Simulation summary

When a N atom occupying an O lattice site in AuAsOS in P21 (Wyckoff 2a (0.3, 0.63, 0.62), at the chemical potential limit that most favors the defect) is calculated with r2SCAN with HSE06 band edges (remark: further charges may be stable), the E_f(q = 0, EF = E_VBM) is 2.73 eV and the E_f(q = -1, EF = E_VBM) is 3.75 eV.

We ran r2SCAN+rVV10 with HSE06 band edges on a Sb vacancy in stibnite antimony trisulfide (4c site (0.03, 0.25, 0.17), most favorable growth conditions for this defect) and found that its E_f(q = +3, EF = E_VBM) is -0.21 eV, its E_f(q = +2, EF = E_VBM) is -0.06 eV, its E_f(q = +1, EF = E_VBM) is 0.20 eV, its E_f(q = 0, EF = E_VBM) is 1.50 eV, its E_f(q = -1, EF = E_VBM) is 1.96 eV and its E_f(q = -3, EF = E_VBM) is 3.12 eV.

When As vacancy in CuAsO4 in C2/m (in equilibrium with the phases into which the crystal would decompose) is calculated with r2SCAN+rVV10 with HSE06 band edges (remark: further charges may be stable), the E_f(q = +1, EF = E_VBM) is 3.57 eV, the E_f(q = 0, EF = E_VBM) is 4.46 eV and the E_f(q = -1, EF = E_VBM) is 6.04 eV.

We ran r2SCAN+rVV10 with HSE06 band edges on a Se vacancy in Ag2CdGeTe3Se in Cm (at the chemical potential limit most favorable to the defect) (remark: further charges may be stable) and found that its E_f(q = 0, EF = E_VBM) is 1.65 eV.

When a La atom occupying an In lattice site in bixbyite indium oxide in Ia-3 (24d (0.28, 0, 0.25), at the defect's most favourable chemical potentials) is calculated with r2SCAN with HSE06 band edges, the E_f(q = +2, EF = E_VBM) is 0.57 eV, the E_f(q = +1, EF = E_VBM) is 0.56 eV and the E_f(q = 0, EF = E_VBM) is 1.07 eV.

We ran r2SCAN with HSE06 band edges on Zr on Lu's site in Lu2Ti4O11 in C2/c (in the growth that favours it most) (remark: further charges may be stable) and found that its E_f(q = +1, EF = E_VBM) is -3.63 eV and its E_f(q = 0, EF = E_VBM) is 0.52 eV.

We ran r2SCAN+rVV10 with HSE06 band edges on a Se-on-In antisite defect in In2TeSe4 in I4/m (at the chemical potential limit most favorable to the defect) (remark: further charges may be stable) and found that its E_f(q = +1, EF = E_VBM) is 0.78 eV, its E_f(q = 0, EF = E_VBM) is 1.49 eV and its E_f(q = -1, EF = E_VBM) is 2.29 eV.

When a native Zn interstitial in zinc silicate-II (at the chemical potential limit most favorable to the defect) is calculated with r2SCAN with HSE06 band edges (remark: further charges may be stable), the E_f(q = +2, EF = E_VBM) is -3.44 eV and the E_f(q = 0, EF = E_VBM) is 4.49 eV.

When a C atom occupying a Sb lattice site in ordered In0.5Al0.5Sb in P-4m2 (at the chemical potential limit most favorable to the defect) is calculated with r2SCAN+rVV10 with HSE06 band edges, the E_f(q = 0, EF = E_VBM) is 2.75 eV and the E_f(q = -1, EF = E_VBM) is 2.78 eV.

When As on Ga's site in InGaAs2 in I-42d (in the growth that favours it most) is calculated with r2SCAN+rVV10 with HSE06 band edges (remark: further charges may be stable), the E_f(q = +2, EF = E_VBM) is 0.45 eV, the E_f(q = +1, EF = E_VBM) is 0.80 eV and the E_f(q = 0, EF = E_VBM) is 1.54 eV.

We ran r2SCAN with HSE06 band edges on a Cu vacancy in Cu2CdSnSe2S2 in C2 (at the chemical potential limit most favorable to the defect) and found that its E_f(q = 0, EF = E_VBM) is 0.92 eV and its E_f(q = -1, EF = E_VBM) is 0.96 eV.

We ran r2SCAN with HSE06 band edges on a Fe atom occupying an Ag lattice site in K2Ag4S3 in C2/m (4i site at (0.49, 0, 0.62), under the growth conditions most favorable for the defect) (remark: further charges may be stable) and found that its E_f(q = +2, EF = E_VBM) is 0.11 eV and its E_f(q = +1, EF = E_VBM) is 0.56 eV.

We ran r2SCAN with HSE06 band edges on Au at a substitutional site in diamond (carbon) (at the chemical potential limit most favorable to the defect) and found that its E_f(q = +3, EF = E_VBM) is 13.37 eV, its E_f(q = +2, EF = E_VBM) is 12.83 eV, its E_f(q = +1, EF = E_VBM) is 13.63 eV, its E_f(q = 0, EF = E_VBM) is 15.82 eV, its E_f(q = -1, EF = E_VBM) is 19.11 eV and its E_f(q = -2, EF = E_VBM) is 23.83 eV.

We ran r2SCAN with HSE06 band edges on an Ag-on-In antisite defect in Ag2InAlO4 in P-3m1 (reservoirs: phases into which the host would decompose) and found that its E_f(q = -1, EF = E_VBM) is 2.51 eV and its E_f(q = -2, EF = E_VBM) is 4.92 eV.

We ran r2SCAN with HSE06 band edges on an Y atom occupying a Sr lattice site in Sr4Cu2O7 in P21/c (4e (0.29, 0.22, 0.21), μi from equilibrium with the host's decomposition phases) (remark: further charges may be stable) and found that its E_f(q = +1, EF = E_VBM) is -0.96 eV.

When a K atom occupying a Ba lattice site in double perovskite barium indium tantalate (at the chemical potential limit most favorable to the defect) is calculated with r2SCAN with HSE06 band edges, the E_f(q = +1, EF = E_VBM) is 1.41 eV, the E_f(q = 0, EF = E_VBM) is 1.45 eV and the E_f(q = -1, EF = E_VBM) is 2.08 eV.